Simulation summary

orthorhombic Y2FeSi in Amm2 by r2SCAN => net magnetic moment 2.0 μB per formula unit
tetragonal CaPd4As2 in P42/mnm by r2SCAN => net magnetic moment 0.00 μB per formula unit
orthorhombic Hf2ZrVO8 in Cmmm by SCAN (remark: another spin order may be lower) => net magnetic moment 1.00 μB per formula unit
hexagonal ErHBr2 in P63/mmc by rVV10 (remark: another spin order may be lower) => net magnetic moment 2.93 μB per formula unit
orthorhombic Ti4Mo2Si5 in Ibam by r2SCAN => net magnetic moment 0.00 μB per formula unit
tetragonal MoCo in P4/mmm by PBE (remark: other calculations of this phase find no net moment) => net magnetic moment 1.31 μB per formula unit
monoclinic K4NpPu3O12 in C2/m by r2SCAN+U => net magnetic moment 0.00 μB per formula unit
triclinic Lu2NiO5 in P-1 by r2SCAN+U => net magnetic moment 0.00 μB per formula unit
chalcopyrite silver aluminium telluride by r2SCANh => net magnetic moment 0.00 μB per formula unit
monoclinic WO3(NO)(NO3) in Cm by r2SCAN+rVV10 => net magnetic moment 0.00 μB per formula unit
NaFeAs2O7 in P21/c by r2SCAN+U => net magnetic moment 0.00 μB per formula unit
orthorhombic MnFePtNi5 in Imma by PBE (remark: another spin order may be lower) => net magnetic moment 9.94 μB per formula unit
antiperovskite Co3MgC by rVV10 (remark: other calculations of this phase find no net moment) => net magnetic moment 1.08 μB per formula unit
monoclinic Na2LaBiS4 in C2 by r2SCAN+rVV10 => net magnetic moment 0.00 μB per formula unit
triclinic LaNbO3 in P1 by r2SCAN => net magnetic moment 0.00 μB per formula unit
tetragonal Al4GeSiTe2 in I-42m by r2SCAN+rVV10 => net magnetic moment 0.00 μB per formula unit
HfNiB3 in Cmcm by r2SCAN => net magnetic moment 0.00 μB per formula unit
hexagonal GaAl2 in P-6m2 by r2SCAN => net magnetic moment 0.00 μB per formula unit
ScTi4N6 in Cmcm by r2SCAN => net magnetic moment 0.00 μB per formula unit
Ni2InGaO5 in C2/m by r2SCAN+U => net magnetic moment 0.00 μB per formula unit
cubic Cs2PtH6 in Fm-3m by r2SCAN+rVV10 => net magnetic moment 0.00 μB per formula unit
orthorhombic lanthanum orthotellurate (La2TeO6) in P212121 by r2SCAN => net magnetic moment 0.00 μB per formula unit
cubic molybdenum diphosphide (MoP2) in Pa-3 by r2SCAN (remark: another spin order may be lower) => net magnetic moment 2.31 μB per formula unit
fct iron platinum by r2SCAN+SOC => net magnetic moment 3.52 μB per formula unit
monoclinic barium digermanate (BaGe2O5) in C2/c by r2SCANh => net magnetic moment 0.00 μB per formula unit
cubic La2U2O7 in Fd-3m by r2SCAN+U => net magnetic moment 4.00 μB per formula unit
monoclinic K4PbO3 in P21 by PBEsol => net magnetic moment 0.00 μB per formula unit
trigonal MoBe2C2 in P-3m1 by PBE => net magnetic moment 0.00 μB per formula unit
orthorhombic FeCo4Pt6Cu in Pmm2 by PBEsol (remark: another spin order may be lower) => net magnetic moment 12.60 μB per formula unit
triclinic Ag15AuSn8Te16Se8 in P1 by r2SCAN+rVV10 => net magnetic moment 0.00 μB per formula unit
hexagonal CsGdS2 in P63/mmc by PBEsol (remark: other calculations of this phase find no net moment) => net magnetic moment 7.0 μB per formula unit
hexagonal Li6BeGeSi in P-6m2 by r2SCAN => net magnetic moment 0.00 μB per formula unit